DFT results

According to band alignment in G0W0 (on r2SCAN's bands), a (0001)-oriented surface of LiTlBaMgMoO₄(PO₄)₂ (P3̄, no. 147) has a surface G0W0 ionization potential of 10.63 eV and a G0W0 electron affinity of the most stable surface of 5.65 eV.